We ran DFT (r2SCAN) on SrLaGa3 (space group Cmcm) and found that its bulk modulus is 48 GPa.
We ran r2SCAN+U on Ba16Sc7VMo8O48 (space group I4/mmm) and found that its bulk modulus is 158 GPa.